Simulation summary

PBE predicts that fluorite-type CoSi2 in Fm-3m has a volume of the conventional unit cell (12 atoms) of 153.8 Å³ and a volume per atom of 12.82 Å³. PBEsol gives HfTa2Ir3Zn6 in Cmm2 a volume of the conventional unit cell of 359.5 Å³ and a number of formula units Z of 2.